Calculated properties

* Ru2Al3 in I4/mmm: PET-MAD-S 1.6 (machine-learned potential) softest optical mode frequency at q = 0 (negative if unstable) 152.9 cm⁻¹
* MgZn$_{3}$Se$_{4}$ in P$\bar{4}$3m: DFT-HSE06 calculated energy gap 2.64 eV
* Tl$_{3}$Fe$_{2}$Se$_{4}$ in C2/m: r²SCAN+rVV10 energy above the hull (EAH) 9 meV per atom, cohesive energy E$_{c}$ 3.51 eV atom⁻¹, theoretical density 7.14 g/cm3, formation enthalpy with spin-orbit coupling -0.389 eV atom⁻¹
* Cs$_{2}$Gd$_{2}$TeS$_{3}$ in P3m1: r²SCAN+rVV10 ab-plane effective electron mass 0.56 m_e, effective electron mass in the c direction 0.66 m_e
* Mg$_{2}$Ti(CN$_{2}$)N$_{2}$ in P$\bar{3}$m1: r²SCAN+rVV10 net magnetization 0.00 μ_B/atom
* Cs$_{3}$Y(BO$_{3}$)$_{2}$ in P$\bar{3}$m1: r²SCAN shifted to the HSE06 gap static refractive index n(0) 1.73, electronic contribution to the dielectric constant 3.00, refractive index n (λ = 589 nm) 1.75, long-wavelength refractive-index anisotropy 0.057, birefringence value (Δn) at λ = 589 nm 0.061, Abbe value 50
* Cr (chromium) in Pm$\bar{3}$n, aluminum at a substitutional site (12-fold site), 1 of 32 replaced: DFT-r2SCAN substitution energy E$_{sub}$ -0.07 eV
* SnB$_{4}$O$_{7}$ (tin tetraborate) in Pmn2$_{1}$, fluorine dopant on an oxygen site, 2a position with (x, y, z) = (0, 0.77, 0.34): r²SCAN with HSE06 band edges 0–0 transition energy for hole capture starting from charge state 0 4.15 eV, relaxation energy for hole capture in charge state 0 1.24 eV, mean phonon energy E$_{ph}$ for capture of a hole by the 0 charge state 70 meV, classical NMP hole-capture barrier (initial charge state 0) 1.72 eV, luminescence peak if a centre of charge 0 captures a hole radiatively 2.91 eV, photoluminescence linewidth at 300 K for recombination of a valence-band hole with the defect in charge state 0 0.74 eV
* Li$_{3}$NbO$_{4}$(100) grown on Cs$_{2}$S(001): r²SCAN+rVV10 with HSE06 band edges valence-band offset (Li$_{3}$NbO$_{4}$ minus Cs$_{2}$S) -2.54 eV, conduction-band offset (Li$_{3}$NbO$_{4}$ minus Cs$_{2}$S) -0.28 eV
* Ba$_{2}$Sr$_{9}$Ca in P4/mmm: DFT-r2SCAN mean Ba Bader volume 52.0 Å^3, mean Sr Bader volume 56.7 Å^3, mean Ca Bader volume 79.8 Å^3
* YCoP in I4$_{1}$md: r²SCAN + spin-orbit coupling orbital moment of Co for c-axis magnetisation 0.050 μ_B, orbital moment μ$_{L}$ of Co for spins parallel to the a axis 0.057 μ_B
* BaPd$_{2}$Al in P6$_{3}$/mmc: DFT-r2SCAN unscreened Drude plasma frequency ħω_p 4.34 eV, unscreened plasma energy (minimum over polarisation directions) 1.90 eV, lowest plasmon frequency 6.29 eV, LSPR quality factor −ε′/ε″ (λ = 633 nm) 0.47, α$_{s}$ (opaque sample) 39 %, light transmittance τ$_{v}$ of a 10 nm layer 47 %